First-principles data

MS0 gives Hg2AuCu (P4/mmm) a unit cell volume of 69.74 Å³, a number of atoms in the cell of 4 and a volume per atom of 17.44 Å³.
MACE-MPA-0+D3(BJ) (machine-learned potential) gives SiO2 (Imma) a cell volume (24 atoms) of 448.0 Å³ and a volume per atom of 18.67 Å³.
vdW-DF gives vanadium diselenide (P-3m1) a unit cell volume of 69.44 Å³ and a number of formula units Z of 1.
r²SCAN+U gives Na2BeVF6 (Fm-3m) a volume of the conventional unit cell of 433.6 Å³, a number of formula units Z of 4 and a volume per atom of 10.84 Å³.
HSE12s+SOC gives Pt4GaSi (P4/mmm) a unit cell volume (Z = 1) of 93.76 Å³.
GGA-PBE predicts that PrCrRe3Si2 (Pnnm) has a volume of the conventional unit cell of 465.6 Å³ and a number of formula units Z of 4.
DFT-LDA gives NiAs-type molybdenum mononitride (P63/mmc) a unit cell volume of 38.64 Å³ and a number of formula units Z of 2.
r²SCAN gives Ca2ZnO3 (Pnma) a unit cell volume of 300.5 Å³ and a number of atoms in the cell of 24.
PET-MAD-S 1.6 (machine-learned potential) gives W4BSe (I-4m2) a conventional cell volume (Z = 2) of 181.9 Å³.
PET-OMat-S (machine-learned potential) predicts that FeCo6Ni (Pm) has a unit cell volume of 87.66 Å³, a number of formula units Z of 1 and a volume per atom of 10.96 Å³.
r²SCAN+rVV10 gives CuHgSI (Pna21) a cell volume V of 413.0 Å³, a number of atoms in the cell of 16 and a volume per atom of 25.81 Å³.
DFT-LDA predicts that KMnH3 (Pm-3m) has a volume of the unit cell of 51.16 Å³, a number of formula units Z of 1 and a volume per atom of 10.23 Å³.
PET-OMat-S (machine-learned potential) gives Cs2BrCl (P4/mmm) a volume of the unit cell of 159.8 Å³ and a number of atoms in the cell of 4.
rSCAN gives ScMoSnN (P-6m2) a volume of the conventional unit cell of 124.1 Å³ and a number of formula units Z of 2.
GGA-PBEsol gives Hf2Zr4S3 (P-1) a volume of the unit cell of 174.5 Å³, a number of formula units Z of 1 and a volume per atom of 19.38 Å³.
HSE predicts that tungsten dinitride (P6422) has a cell volume (Z = 3) of 185.7 Å³.
GGA-PBEsol gives ZrPtSi (P63mc) a unit cell volume of 100.8 Å³ and a number of atoms in the cell of 6.
SevenNet-l3i5 (machine-learned potential) gives Mn3Sn (P63/mmc) a unit cell volume of 114.1 Å³, a number of formula units Z of 2 and a volume per atom of 14.27 Å³.
r²SCAN predicts that Li4PdGaO6 (C2) has a volume of the conventional unit cell of 211.0 Å³ and a number of atoms in the cell of 24.
GGA-PBEsol predicts that ScCu5 (F-43m) has a unit cell volume of 311.5 Å³, a number of atoms in the cell of 24 and a volume per atom of 12.98 Å³.
r²SCAN0 gives Ru2TiGe (Fm-3m) a unit cell volume of 215.2 Å³ and a number of atoms in the cell of 16.
r²SCAN gives ScTiAu4 (P4/mmm) a unit cell volume (6 atoms) of 105.3 Å³.
r²SCAN gives Ba4AsI5 (Immm) a cell volume V (20 atoms) of 947.0 Å³.
r²SCAN predicts that TiNb2Mo3 (Cmmm) has a cell volume of 196.7 Å³ and a number of atoms in the cell of 12.
PET-OMat-S (machine-learned potential) predicts that Pt2MgGa2 (Cm) has a unit cell volume of 173.2 Å³, a number of formula units Z of 2 and a volume per atom of 17.32 Å³.
r²SCAN+rVV10 predicts that K3Ni2P2 (C2/m) has a cell volume of 327.0 Å³ and a number of atoms in the cell of 14.
r²SCAN gives Nb2CoZn3 (P63/mmc) a unit cell volume (Z = 2) of 171.8 Å³.
SevenNet-0+D3(BJ) (machine-learned potential) predicts that HfP2O6ClF (P3m1) has a volume of the conventional unit cell (Z = 1) of 174.5 Å³.
HSE gives Zn2AlO2N (P63mc) a unit-cell volume of 135.5 Å³ and a number of atoms in the cell of 12.
PBE+D3(BJ) predicts that In2Ga2Se3Te (P3m1) has a unit cell volume (8 atoms) of 226.0 Å³.
r²SCAN+U predicts that Ba2Sr6Ti5Re3O24 (C2/m) has a unit cell volume (80 atoms) of 1011 Å³.
r²SCAN+rVV10 gives FeW4(N3)23NF (P1) a volume of the conventional unit cell (76 atoms) of 1085 Å³ and a volume per atom of 14.27 Å³.